DFT results

PBEsol+DMFT at 600 K with a fixed double counting, paramagnetic gives Cr3Si-type Nb₃Pt a band gap of the paramagnetic state from DMFT of 0.0 eV, a correlation-induced mass enhancement calculated with DMFT of 1.12, a γ_DMFT per f.u. of 15.5 mJ/(mol K²), a DMFT instantaneous local magnetic moment of 1.733 μB and a long-time local moment from DMFT of 0.15 μB. When it is measured, the band gap is 0 eV (A15, a metal, no gap).

r²SCAN+DMFT at 600 K with a fixed double counting, paramagnetic gives cubic WRu₂Zn (Fm3̄m) a band gap of the paramagnetic state from DMFT of 0.0 eV, a correlation-induced mass enhancement calculated with DMFT of 1.05 and a long-time local moment from DMFT of 0.00 μB.

PBEsol+DMFT at 600 K with U = 12 eV, paramagnetic gives 2H-BaCoO3 (P63/mmc) (u: 12.0, double counting: following, kelvin: 600) a band gap of the paramagnetic state from DMFT of 0.0 eV, a largest long-lived local moment along one axis in paramagnetic DMFT of 1.00 μB and a maximum root-mean-square z component of the instantaneous local moment in DMFT of 1.59 μB.